SevenNet-l3i5 (machine-learned potential) predicts that Zr6CB5 (C2/m) has a volume of the conventional unit cell (Z = 2) of 347.0 Å³.
PET-OMAD-S (machine-learned potential) gives NbPd5Si (Cmmm) a volume of the conventional unit cell of 209.6 Å³ and a number of formula units Z of 2.
PBE predicts that Ge2SiN4 (P2_1/m) has a volume of the conventional unit cell of 167.5 Å³ and a number of formula units Z of 2.
PBEsol gives Zr2Si5C7 (R3m) a volume of the conventional unit cell (hexagonal axes) of 499.8 Å³ and a number of atoms in the cell of 42.